formula; space group; theory; remark; result
TiMoS₄; P6̄m2; GFN1-xTB (tight binding); doubtful: it relaxed to a cell whose proportions differ from the given one's by over 8%; "unit cell volume 105.7 Å³; number of formula units Z 1"
ScMnSi; P6̄2m; SCAN; -; "conventional cell volume 146.1 Å³; number of atoms in the cell 9"